First-principles data

At the r2SCAN level, Ac2HgS4 (space group I-42d, No. 122) shows a formation enthalpy of -1.80 eV atom⁻¹. According to LDA, triiron nitride (Fe3N) (space group P-6m2, No. 187) (remark: doubtful: it includes the strain energy of another functional's geometry) has a formation enthalpy of -0.25 eV atom⁻¹. At the r2SCAN+U level, LuCu2O4 (space group I41/a, No. 88) shows a formation enthalpy of -1.91 eV atom⁻¹. At the r2SCAN+U level, alluaudite Na2Fe3(PO4)3 shows a formation enthalpy of -2.30 eV atom⁻¹. According to HSE06, SrMgFe4O8 (space group P21) has a formation enthalpy of -2.06 eV atom⁻¹. According to optB86b-vdW, HfRhAs (space group Pnma, No. 62) (remark: doubtful: it includes the strain energy of another functional's geometry) has a formation enthalpy of -0.97 eV atom⁻¹. According to r2SCAN, MgNi6Sn (space group P-6m2, No. 187) has a formation enthalpy of -0.08 eV atom⁻¹. At the r2SCAN level, SrMgPd2Ge2 (space group P-3m1, No. 164) shows a formation enthalpy of -0.70 eV atom⁻¹. According to r2SCAN+rVV10, CaLa2N (space group R3m) has a formation enthalpy of -0.77 eV atom⁻¹. At the PBE0 level, NbAu2 (space group P6/mmm, No. 191) shows a formation enthalpy of -0.15 eV atom⁻¹. According to r2SCAN, Y3Sc4 (space group Immm, No. 71) has a formation enthalpy of 0.10 eV atom⁻¹. At the r2SCAN level, Ca2YAg3 (space group Cmmm, No. 65) shows a formation enthalpy of -0.29 eV atom⁻¹. According to N12, Po3P2 (space group R-3m, No. 166) (remark: doubtful: it includes the strain energy of another functional's geometry) has a formation enthalpy of 0.29 eV atom⁻¹. At the AM05 level, Pd3CuSn2Sb6 (space group R-3, No. 148) (remark: doubtful: it includes the strain energy of another functional's geometry) shows a formation enthalpy of -0.22 eV atom⁻¹. According to r2SCAN, Na2Cr2TiS6 (space group C2/m, No. 12) has a formation enthalpy of -1.34 eV atom⁻¹. According to BEEF-vdW, Zn2SeTe (space group I-42d, No. 122) has a formation enthalpy of -0.59 eV atom⁻¹.